Compound  Symmetry  Case  Functional  Remark  Result
tetragonal PtAu  P4/mmm, no. 123  -  DFT (PBEsol)  doubtful  mean density of states in a window of roughly ±0.4 eV centred on EF 0.818 states/eV per atom
cubic Ir3Al  Pm-3m, no. 221  neutral Al on the Ir site, simulation box of 32 atoms  rev-vdW-DF2  -  mean density of states in a window of roughly ±0.4 eV centred on EF 0.930 states/eV per atom
tetragonal MnFe2Ni9  P4/mmm, no. 123  ε_biax = +0.75% in the (001) plane  DFT (PBEsol)  -  mean density of states in a window of roughly ±0.4 eV centred on EF 0.847 states/eV per atom; near-EF spin polarization -34.64 %; maximum local spin moment 3.238 μ_B; E(ε) − E(0) 0.994 meV/atom; average in-plane stress (σxx + σyy)/2 (tensile > 0) 1.971 GPa
triclinic SnSi5C4Ge2  P1, no. 1  neutral C vacancy (site 2 of 4), simulation box of 24 atoms  DFT-LDA  -  mean density of states in a window of roughly ±0.4 eV centred on EF 0.172 states/eV per atom